DFT results

We ran r2SCAN+U+rVV10 on CsVF₃ (P6₃/mmc) and found that its volume is 18 Å3/atom. We ran DFT-r2SCAN on GdNb3Te6 (Cm) (remark: the magnetic order is undecided) and found that its max. atomic moment is 7.02 Bohr magnetons, its magnetization is 0.00 T and its E(lowest non-FM order) − E(FM) is 0.0 meV per magnetic atom. We ran PBE0 on SrMgF4 (Cmc21) and found that its magnetization M is 0.0 μ_B/atom. When Ba2Sc2O5 (I4122) is calculated with DFT-r2SCAN, the calculated lowest direct bandgap is 2.68 eV. We ran DFT-PBEsol on Al3BP4 (P-43m) and found that its average κ_L at room temperature is 65.08 W/m·K and its lattice thermal conductivity (κ_xx + κ_yy + κ_zz)/3 at room temperature with one isotope per element is 65.28 W/m·K. When MnVO₂ (R3̄m) is calculated with r2SCAN+U, the heat of formation is -2.0 eV atom⁻¹. When CuSe (P4/nmm) (wavelength: 633, thickness: 10) is calculated with DFT-r2SCAN, the plasma energy (minimum over polarisation directions) is 3.78 eV, the plasma frequency anisotropy ω_p,mid/ω_p,max along the principal axes is 1, the optical transmission window width above the lowest-energy plasmon is 0.09 eV, the R at 633 nm is 73 %, the −ε_1/ε_2 at 633 nm is 2.59 and the color coordinate L* is 58. When WGeC₂ (P3m1) is calculated with DFT-r2SCAN, the theoretical density is 9.307 g/cc, the mean nearest-neighbour distance is 2.004 Å, the unit-cell parameter a is 3.183 Å, the lattice constant c is 5.705 Å and the mean bond length between the Ge site and its 4 nearest neighbours is 1.986 Å.